formula  space group  theory  result
S$_{9}$Sc$_{8}$Se$_{3}$Tl  P$\bar{3}$m1  DFT-r2SCAN  volume of the unit cell 521.6 Å³; number of formula units Z 1
Ga7AlSb8  Pmm2  DFT (LDA)  volume of the unit cell 445.6 Å³; number of formula units Z 1
As$_{2}$F$_{12}$Pd  P$\bar{1}$  r2SCAN+rVV10  volume of the unit cell (15 atoms) 187.3 Å³; volume per atom 12.48 Å³
KNCO  R3m  r2SCAN+rVV10  volume of the unit cell (hexagonal axes) 230.3 Å³; number of formula units Z 3; volume per atom 19.19 Å³
GaN$_{5}$Sc$_{4}$  Immm  DFT-PBEsol  volume of the unit cell 217.7 Å³; number of formula units Z 2
Se$_{4}$VZn$_{2}$  I$\bar{4}$  DFT-r2SCAN  volume of the unit cell (Z = 2) 339.8 Å³
Ca3Ga4Al2  C2/m  DFT-PBEsol  volume of the unit cell (18 atoms) 386.9 Å³
Ba$_{2}$BiGe$_{2}$  C2/m  DFT-r2SCAN  volume of the unit cell (20 atoms) 671.0 Å³; volume per atom 33.55 Å³
Mn$_{11}$Na$_{4}$O$_{24}$  P1  r2SCAN+U  volume of the unit cell (39 atoms) 432.9 Å³
Co$_{3}$Ge$_{3}$MoSi  P1  BEEF-vdW  volume of the unit cell 105.9 Å³; number of formula units Z 1; volume per atom 13.24 Å³
Li15Ta16O48  R3  DFT-r2SCAN  volume of the unit cell (hexagonal axes) 2531 Å³; number of formula units Z 3; volume per atom 10.68 Å³
Co2NiBi6O18  P321  PBE+U  volume of the unit cell (27 atoms) 354.2 Å³
Fr$_{2}$LiNaSe$_{2}$  P$\bar{4}$m2  DFT-r2SCAN  volume of the unit cell 196.8 Å³; number of formula units Z 1
MgSSeSr  R3m  DFT-HSE06  volume of the unit cell (hexagonal axes) 284.2 Å³; number of formula units Z 3
GaIr$_{2}$Mo  P4/mmm  DFT-PBEsol  volume of the unit cell (4 atoms) 56.54 Å³; volume per atom 14.13 Å³
CoMoRuTa  Pmmm  PET-OMat-S (machine-learned potential)  volume of the unit cell 57.97 Å³; number of atoms in the cell 4
scheelite-type yttrium orthovanadate  I4$_{1}$/a  DFT-r2SCAN  volume of the unit cell 283.2 Å³; number of formula units Z 4
Cu$_{5}$Sn  R32  r2SCAN+SOC  volume of the unit cell (hexagonal axes) 236.4 Å³; number of atoms in the cell 18
HfPt$_{3}$Se$_{8}$  C2/m  PBE+D3(BJ)  volume of the unit cell 523.9 Å³; number of atoms in the cell 24; volume per atom 21.83 Å³
Ag$_{12}$GaSn$_{3}$  P4/mmm  DFT-r2SCAN  volume of the unit cell (16 atoms) 294.1 Å³; volume per atom 18.38 Å³
KNb$_{2}$O$_{6}$Sc  I$\bar{4}$2m  SevenNet-0 (machine-learned potential)  volume of the unit cell 248.8 Å³; number of formula units Z 2
NiSeTe  P3m1  DFT-PBEsol  volume of the unit cell (3 atoms) 58.01 Å³
BaPt$_{4}$Si$_{4}$  I4/m  DFT-PBEsol  volume of the unit cell (Z = 2) 327.7 Å³
WRu2Ir  Ama2  DFT-r2SCAN  volume of the unit cell (Z = 4) 226.4 Å³
Cd$_{3}$Se$_{4}$Zn  I$\bar{4}$2m  DFT-r2SCAN  volume of the unit cell 432.9 Å³; number of formula units Z 2; volume per atom 27.06 Å³
NbSe2  Cmcm  r2SCAN+D3(BJ)  volume of the unit cell (12 atoms) 267.3 Å³
AlI3  P21/c  MACE-MPA-0 (a learned potential that was trained on PBE), at its own relaxed structure and not DFT's  volume of the unit cell 774.9 Å³; number of formula units Z 4
AuCu$_{2}$Li  P4/mmm  OFR2  volume of the unit cell (Z = 1) 51.38 Å³
Ca$_{4}$F$_{30}$MgSn$_{5}$  P$\bar{1}$  rev-vdW-DF2  volume of the unit cell 618.0 Å³; number of formula units Z 1; volume per atom 15.45 Å³
ordered Zr$_{0.5}$Ti$_{0.5}$Se$_{2}$  P$\bar{4}$m2  MACE-MPA-0 (machine-learned potential)  volume of the unit cell (6 atoms) 136.3 Å³
Ir$_{5}$Si$_{4}$Sr$_{2}$  Fmmm  DFT-r2SCAN  volume of the unit cell 792.0 Å³; number of formula units Z 4
Sc4As3Se  Cmmm  MACE-MPA-0 (machine-learned potential)  volume of the unit cell (Z = 2) 329.5 Å³; volume per atom 20.59 Å³